Simulation summary

Within r2SCAN + SOC, hole carriers in CdSSe4Zn4 in No. 44 is found to have a S (900 K, doping 1e+18 cm⁻³) of 682 μV K⁻¹, a S (900 K, doping 1e+19 cm⁻³) of 485 μV K⁻¹, a S (900 K, doping 1e+20 cm⁻³) of 292 μV K⁻¹ and a S (900 K, doping 1e+21 cm⁻³) of 135 μV K⁻¹.
PtSnS in P213 was studied in r2SCAN, where its B/G equals 1.87, its speed of sound (longitudinal) equals 4.65 km/s, its transverse speed of sound equals 2.60 km/s, its average acoustic velocity equals 2.89 km/s, its Debye temperature (ΘD) equals 320 K and its minimum lattice thermal conductivity κ_min equals 0.76 W/(m K).
Within r2SCAN on a learned potential's paths, La migration by the vacancy mechanism in LaPdAs in P63/mmc (path: the easiest) is found to have a migration energy of 2.36 eV.
Br9Cr2Cs3Rb in No. 164 was studied in r2SCAN+U+rVV10, where its μ_Cr equals 3.26 Bohr magnetons.
Within r2SCAN, CaCuGa2Pd in No. 119 (external pressure of 7.5 GPa) is found to have a density of electronic states g(E) within roughly 0.2 eV on either side of the Fermi level of 0.472 states/eV per atom.
A carbon vacancy defect in Al5C3N in No. 186 (on the 2b lattice site, (x, y, z) = (1/3, 2/3, 0.98)) was studied in r2SCAN with HSE06 band edges (remark: further charges may be stable), where its ZPL position for hole capture by a center of charge +1 equals 1.33 eV, its E_rel (h⁺ capture at q = +1) equals 0.51 eV, its average phonon energy for hole capture in charge state +1 equals 67 meV, its Huang–Rhys factor (lower bound) for hole capture in the +1 charge state equals 7.6, its classical nonradiative hole-trapping barrier (defect charge +1 before capture) equals 0.33 eV and its free-to-bound emission peak (radiative hole capture, initial q = +1) equals 0.82 eV.
a film of tetragonal NbP(001) on calcium ferrite-type SrIn2O4(001) was studied in r2SCAN+rVV10, where its d_min (film–substrate) equals 2.09 Å and its interface dipole potential step ΔV equals 1.10 eV.
Within r2SCAN, Fe3Sn in No. 59 is found to have a total spin magnetic moment with spin-orbit coupling of 8.01 μB per formula unit.
Be2STe3Zn2 in No. 25 was studied in HSE06, where its calculated E_gap equals 2.33 eV.
Within r2SCAN, AlAu2InPd8 in No. 2 is found to have a ΔEf of -0.40 eV per atom.
Within r2SCAN0, orpiment (arsenic trisulfide) ((010) in-plane biaxial strain of -2%) is found to have a calculated direct band gap of 3.791 eV. Measurements on unstrained As2S3 (phase not stated) find a smallest direct gap of 2.9 eV (single crystal, optical absorption and reflectivity).
Within r2SCAN, S6Y5 in No. 12 is found to have a worst-axis ρ0λ of 23.3 ×10⁻¹⁶ Ω m².